Calculated properties

| formula | space group | theory | result |
|---|---|---|---|
| Ga4SiGe3Te4 | Cm | vdW-DF | unit cell volume 752.6 Å³; number of atoms in the cell 24 |
| lithium nickel oxide (Li5Ni3O8) | C2/m | r2SCAN | volume of the unit cell (32 atoms) 255.4 Å³; volume per atom 7.980 Å³ |
| sodium cerium bismuth sulfide (Na4Ce3BiS8) | R-3m | r2SCAN | cell volume V (hexagonal axes, Z = 3) 1184 Å³ |
| K2TiWN4 | I-4 | r2SCAN | volume of the unit cell 277.8 Å³; number of formula units Z 2 |
| In2Te2Se | Cc | r2SCAN | unit cell volume 705.2 Å³; number of atoms in the cell 20; volume per atom 35.26 Å³ |
| Au2GeSe2S | Cmc21 | HSE06+D3 | cell volume 547.0 Å³; number of atoms in the cell 24; volume per atom 22.79 Å³ |
| calcium titanium sulfide (CaTi2S4) | P-1 | r2SCAN | unit cell volume (Z = 2) 284.5 Å³; volume per atom 20.32 Å³ |
| BST50 (BaSrTi2O6) | Pmm2 | r2SCAN | conventional cell volume 124.4 Å³; number of atoms in the cell 10; volume per atom 12.44 Å³ |
| In4N3Sb | Pmm2 | PBEsol | conventional cell volume (8 atoms) 151.1 Å³; volume per atom 18.88 Å³ |
| PtWSe3 | P21 | r2SCAN+rVV10 | unit cell volume 446.4 Å³; number of atoms in the cell 20 |
| Sm2Mn3Sb4S12 | C2/m | PBEsol | unit cell volume (42 atoms) 869.8 Å³ |
| Hf-Rh-Ga compound HfRh2Ga | I4/mmm | PET-OMat-S (machine-learned potential) | unit cell volume 124.8 Å³; number of formula units Z 2; volume per atom 15.60 Å³ |
| CaCo2Ge2 | I4/mmm | PET-OMat-S (machine-learned potential) | volume of the unit cell (Z = 2) 163.8 Å³ |
| yttrium indium nitride (YInN2) | P4/mmm | PET-OMAD-S (machine-learned potential) | unit cell volume (4 atoms) 54.24 Å³ |
| ThCr2Si2-type SrCo2Si2 | I4/mmm | r2SCAN | unit cell volume 165.5 Å³; number of atoms in the cell 10 |
| magnesium cobalt fluoride (MgCoF6) | C2/m | r2SCAN+U | volume of the unit cell (Z = 2) 191.0 Å³ |
| Sc6GeTe4S | C2/m | r2SCAN+rVV10 | volume of the unit cell 558.2 Å³; number of formula units Z 2 |
| ZrTaNbReS8 | Cm | rev-vdW-DF2 | cell volume V (Z = 2) 465.3 Å³; volume per atom 19.39 Å³ |
| strontium lanthanum molybdenum oxide (Sr2LaMoO6) | C2/m | r2SCAN+U | unit-cell volume 300.6 Å³; number of formula units Z 2; volume per atom 15.03 Å³ |
| WMoS3O | Amm2 | r2SCAN | volume of the conventional unit cell 195.8 Å³; number of formula units Z 2 |
| Sc-Co-Ni compound Sc4CoNi2 | I4/mmm | r2SCAN | unit cell volume (14 atoms) 238.6 Å³; volume per atom 17.04 Å³ |
| HgZn3S2Te2 | P3m1 | rev-vdW-DF2 | unit-cell volume 422.8 Å³; number of formula units Z 2; volume per atom 26.43 Å³ |
| magnesium hafnium phosphide (MgHfP2) | R-3m | MS-B86bl | unit cell volume (hexagonal axes, 12 atoms) 225.6 Å³ |
| hafnium platinum silicide (HfPtSi) | F-43m | LDA | volume of the conventional unit cell (12 atoms) 216.2 Å³ |